formula & symmetry & system & method & remark & result \\
\hline
Ca3V2O8 (calcium orthovanadate) & C2/m, no. 12 & - & DFT-r2SCAN & - & magnetic moment 0.00 μ_B/atom \\
TiS3 (titanium trisulfide) & Cmcm, no. 63 & - & r2SCAN+rVV10 & elastically unstable & elastic constant C11 114 GPa; elastic constant C12 6.6 GPa; elastic constant C13 20.8 GPa; elastic constant C22 53.7 GPa; elastic constant C23 16.0 GPa; elastic constant C33 173 GPa \\
ZnAl2GeN4 & I-42m, no. 121 & holes & r2SCAN + spin-orbit coupling & - & Seebeck coefficient (1e+18 cm⁻³ doping, 900 K) 850 μV K⁻¹; Seebeck coefficient (1e+19 cm⁻³ doping, 900 K) 652 μV K⁻¹; Seebeck coefficient (1e+20 cm⁻³ doping, 900 K) 454 μV K⁻¹; Seebeck coefficient (1e+21 cm⁻³ doping, 900 K) 262 μV K⁻¹ \\
ZnGeAsP & Cc & Sb on Ge's site & r2SCAN with HSE06 band edges & - & ZPL (h⁺ capture at q = 0) 1.24 eV; reorganization energy for hole capture by the q = 0 defect 0.21 eV; average phonon energy ⟨ħω⟩ for hole trapping at a defect of charge 0 28 meV; Huang–Rhys factor (lower bound) for hole capture in the 0 charge state 7.6; ΔE_b (classical, nonradiative hole capture, q = 0) 1.24 eV; peak emission energy E_em for hole capture at charge 0 (if radiative) 1.02 eV \\
R-3m Sb2Te2Se(0001) on P-3m1 CaMg2N2(0001) & - & - & r2SCAN+rVV10 & - & work of separation per unit area 0.474 J/m2; minimum atom–atom distance between film and substrate 3.01 Å; interfacial dipole shift 0.635 eV \\
InAl3As4 & P-43m & In on Al's site, in the growth that favours it most & r2SCAN with HSE06 band edges & - & E_f(q = 0, E_F = E_VBM) 0.03 eV \\
YbIn3 & Pm-3m, no. 221 & - & DFT-r2SCAN & metallic, and in good metals electrons carry most of the heat & bulk/shear modulus ratio 1.56; longitudinal acoustic velocity 3.30 km s⁻¹; speed of sound (transverse waves) 1.94 km s⁻¹; Debye-averaged speed of sound 2.15 km s⁻¹; characteristic Debye temperature Θ 221 K; κ_ph,min 0.48 W/m-K \\
CuPdSbS3 & P212121 & Cu on Pd's site, in the growth that favours it most & r2SCAN with HSE06 band edges & - & E_f(q = 0, E_F = E_VBM) 0.35 eV; E_f(q = -1, E_F = E_VBM) 1.41 eV \\
CsZnScSeS2 & Cmc2_1, no. 36 & P at the S position & r2SCAN, against HSE06's band edges & - & acceptor level position above E_v 0.90 eV; ionization energy of the deepest defect level, measured from the nearer band edge 0.90 eV; peak position of the acceptor luminescence band 1.44 eV; classical barrier for nonradiative carrier capture 0.87 eV \\
Cs3AlO3 & P2_1/c, no. 14 & at 300 K & DFT-r2SCAN & - & phonon frequency below which 50% of the heat is carried 27 cm^-1; phonon frequency below which 90% of the heat is carried 295 cm^-1 \\
NiMn5O12 & C2/m, no. 12 & - & r2SCAN+U+rVV10 & - & magnetic ordering (Curie) temperature 63 K; mean-field transition temperature T_MF 131 K; asymptotic Curie temperature 99 K; spin wave (SW) bandwidth W_SW 39 meV \\
Ta2Se/1L PbI2 contact & - & - & r2SCAN+rVV10 with HSE06 band edges & this method failed a lab check: a barrier's change between two contacts, against spectra & hole injection barrier 2.93 eV \\
trigonal tellurium & - & N at a substitutional site, in the growth that favours it most & r2SCAN+rVV10 with HSE06 band edges & - & E_f(q = +1, E_F = E_VBM) 3.98 eV; E_f(q = 0, E_F = E_VBM) 3.85 eV; E_f(q = -1, E_F = E_VBM) 3.85 eV \\
HfCrC & P-62m, no. 189 & - & DFT-r2SCAN & - & Fermi-level DOS including spin-orbit effects 0.27 per eV per atom; cohesive energy with SOC 5.93 eV atom⁻¹ \\
Ag2MnCr2S6 & C2/m, no. 12 & at 600 K & DFT-r2SCAN & - & median phonon MFP for thermal transport 7.1 nm; median group velocity of heat-carrying phonons 2.9 km s⁻¹; median heat-carrier lifetime 2.5 ps \\
KTlGa2Cl8 & R-3, no. 148 & - & r2SCAN + spin-orbit coupling & - & VB spin splitting 0.00 meV; spin-splitting coefficient α_VB 0.00 eV Å; CB spin splitting 0.00 meV; conduction band spin splitting parameter α_c 0.00 eV Å \\